Calculations on BaOsH8 (I-4m2) with r2SCAN meta-GGA yield a unit cell volume (Z = 2) of 211.4 Å³ and a volume per atom of 10.57 Å³. Calculations on FeAl (Pm-3m) with MACE-MPA-0 (machine-learned potential) yield a volume of the unit cell (2 atoms) of 23.33 Å³. Calculations on NaLi4F5 (I4/mmm) with r2SCAN meta-GGA yield a unit cell volume of 180.2 Å³, a number of formula units Z of 2 and a volume per atom of 9.010 Å³. With r2SCAN+rVV10, we obtain for RbPt2S3 (R-3m) a unit cell volume (hexagonal axes) of 855.0 Å³ and a number of formula units Z of 6. With DFT (PBEsol), we obtain for Mg2Pb (Fm-3m) a cell volume V (Z = 4) of 318.2 Å³ and a volume per atom of 26.52 Å³. With DFT (PBE), we obtain for C14 Laves phase ZrRe2 a cell volume of 210.6 Å³ and a number of formula units Z of 4. Calculations on SrScSn (P4/nmm) with DFT (PBEsol) yield a unit cell volume of 182.9 Å³ and a number of atoms in the cell of 6. Calculations on Pb2O(SO4) (C2/m) with DFT (PBE) yield a cell volume V (Z = 4) of 532.8 Å³. Calculations on PbZn3S2Se2 (Pm) with HISS yield a unit cell volume of 193.9 Å³, a number of formula units Z of 1 and a volume per atom of 24.24 Å³. Calculations on CoB (P-6m2) with SCAN yield a unit cell volume (2 atoms) of 16.18 Å³. With DFT (PBEsol), we obtain for In3TiRh4 (P4/mmm) a volume of the unit cell (Z = 1) of 126.0 Å³. Calculations on L10 FePt (P4/mmm) with r2SCAN meta-GGA yield a volume of the unit cell (Z = 1) of 27.82 Å³ and a volume per atom of 13.91 Å³. Calculations on Al4P2AsSb (P-42m) with PBE+D3 yield a conventional cell volume of 188.9 Å³ and a number of formula units Z of 1. Calculations on cubic AlP with DFT (PBEsol) yield a unit-cell volume (Z = 4) of 164.3 Å³. Calculations on Zn5Al3CrTa3N12 (Pc) with r2SCAN meta-GGA yield a volume of the conventional unit cell of 577.9 Å³ and a number of formula units Z of 2. Calculations on Mg3Cu2Al7 (R-3m) with r2SCAN meta-GGA yield a volume of the conventional unit cell (hexagonal axes, 36 atoms) of 617.4 Å³. With r2SCAN meta-GGA, we obtain for Ag2InGa (R-3m) a cell volume (hexagonal axes) of 227.3 Å³ and a number of formula units Z of 3. With r2SCAN meta-GGA, we obtain for TlPtSbO6 (P312) a cell volume of 113.3 Å³, a number of formula units Z of 1 and a volume per atom of 12.59 Å³. Calculations on InGaBAl3N6 (Cm) with DFT-LDA yield a cell volume of 247.6 Å³ and a number of formula units Z of 2. Calculations on Li3F2 (P-3m1) with DFT (PBE) yield a volume of the unit cell of 53.45 Å³, a number of atoms in the cell of 5 and a volume per atom of 10.69 Å³. Calculations on Cd5Mg3S7Te (Cm) with PET-OMat-S (machine-learned potential) yield a cell volume of 835.3 Å³ and a number of atoms in the cell of 32. Calculations on SnP (R-3m) with BEEF-vdW yield a unit cell volume (hexagonal axes) of 344.8 Å³ and a number of atoms in the cell of 12. With DFT (PBEsol), we obtain for Ba3Y2S6 (I4/mmm) a unit cell volume of 649.1 Å³ and a number of atoms in the cell of 22. With DFT (PBEsol), we obtain for TiWB2 (Pmc21) a volume of the conventional unit cell (8 atoms) of 80.96 Å³.